DFT results

* Cd2MgO3 [P-3m1]: PET-OMAD-S (machine-learned potential) unit cell volume (Z = 1) 70.58 Å³
* Hf2InN [R-3m]: MACE-MPA-0 (machine-learned potential) unit cell volume (hexagonal axes) 201.1 Å³, number of formula units Z 3